According to HSE06, Ag2ZnVTe4 [#82] has a theoretical band gap of 0.0 eV.

At the r2SCAN level, a ScAgGa(11-20) slab [#194] (slab thickness = 8.9 Å) shows a theoretical band gap of 0.0 eV.

According to HISS, Ga4Al3P3Sb4 [#160] (strained +4.5% in shear between [0001] and [1-100]) has a theoretical band gap of 0.5 eV.

At the r2SCAN+D3(BJ) level, half-Heusler NaCdAs (remark: doubtful: so small a gap may close between the k-points) shows a theoretical band gap of 0.0 eV.